Calculated properties

compound & space group & method & result \\
\hline
ZnCdSi2O6 & #146 & SevenNet-l3i5 (machine-learned potential) & cell volume (hexagonal axes, 30 atoms) 318.1 Å³ \\
NiCu2Al & I4/mmm & HSE06 & unit cell volume 95.24 Å³; number of atoms in the cell 8; volume per atom 11.91 Å³ \\
Cr2PAs & #187 & PBE & unit cell volume 59.72 Å³; number of formula units Z 1 \\
TaHfSe4 & #12 & PBE+D3(BJ) & unit cell volume (Z = 2) 268.8 Å³ \\
ZnPd2Y & #194 & r2SCAN & unit cell volume 148.4 Å³; number of atoms in the cell 8 \\
InZnSbPo & #160 & r2SCAN+rVV10 & volume of the unit cell (hexagonal axes, Z = 3) 392.9 Å³ \\
NiS4 & #2 & r2SCAN+rVV10 & unit-cell volume (Z = 2) 195.5 Å³ \\
AuLiB2S5 & #20 & r2SCAN & cell volume V (36 atoms) 776.9 Å³ \\
Ga2InP3 & #186 & r2SCAN+D3(BJ)-ATM & unit-cell volume 261.6 Å³; number of atoms in the cell 12 \\
Mo2VN3 & Amm2 & HSE06 & conventional cell volume (12 atoms) 112.2 Å³ \\
Tl2PdF8 & C2/m & r2SCAN & volume of the conventional unit cell 313.7 Å³; number of formula units Z 2; volume per atom 14.26 Å³ \\
Li2Mg5Ti3O5N3F2 & P4/mmm & r2SCAN & conventional cell volume (Z = 1) 183.8 Å³ \\
HfIrSn & F-43m & PET-OMat-S (machine-learned potential) & unit-cell volume (12 atoms) 257.9 Å³ \\
Al4Ti & #12 & PBE & conventional cell volume (Z = 2) 162.6 Å³; volume per atom 16.26 Å³ \\
Ge5SiN8 & #82 & MACE-MPA-0+D3(BJ) (machine-learned potential) & conventional cell volume 314.1 Å³; number of formula units Z 2 \\
TaNbO4 & I41md & r2SCAN & volume of the conventional unit cell 283.4 Å³; number of formula units Z 4; volume per atom 11.81 Å³ \\
InRh2Te & #129 & PBE & volume of the unit cell 174.0 Å³; number of atoms in the cell 8 \\
ilmenite cadmium titanate & #148 & LDA & unit-cell volume (hexagonal axes, Z = 6) 342.9 Å³ \\
Hg8S3Se3Te2 & P3m1 & LDA & unit-cell volume (16 atoms) 445.9 Å³ \\
Ti2ZrO6 & #5 & PBE & cell volume V 388.4 Å³; number of atoms in the cell 18 \\
TiAlC2 & #166 & r2SCAN & unit cell volume (hexagonal axes, Z = 3) 119.2 Å³; volume per atom 9.931 Å³ \\
Al2Au2Zr & #164 & r2SCAN & cell volume 97.60 Å³; number of formula units Z 1 \\
AlGa5As6 & #21 & PBE & volume of the conventional unit cell (Z = 2) 569.1 Å³ \\
GeCdSn2SbAs3 & Cm & PET-OMat-S (machine-learned potential) & cell volume V 493.7 Å³; number of atoms in the cell 16 \\
RuLaPO & #129 & PBE & volume of the unit cell 140.6 Å³; number of atoms in the cell 8 \\
CuPd6Ba2P & #166 & r2SCAN & unit cell volume (hexagonal axes, Z = 3) 617.7 Å³ \\
HoCCl6 & #2 & r2SCAN+rVV10 & unit-cell volume (Z = 6) 1164 Å³; volume per atom 24.24 Å³ \\
Na6ZnBr8 & Fm-3m & r2SCAN+rVV10 & volume of the conventional unit cell 1594 Å³; number of formula units Z 4 \\
CaBaOS & #63 & r2SCAN & cell volume V (16 atoms) 376.8 Å³ \\
MnCuTe2 & #115 & r2SCAN+rVV10 & unit-cell volume (Z = 1) 109.0 Å³ \\
RuWC & #160 & PET-MAD-S 1.6 (machine-learned potential) & cell volume (hexagonal axes) 104.3 Å³; number of formula units Z 3 \\
AgNi2Zr5 & #115 & r2SCAN & volume of the conventional unit cell 149.7 Å³; number of formula units Z 1 \\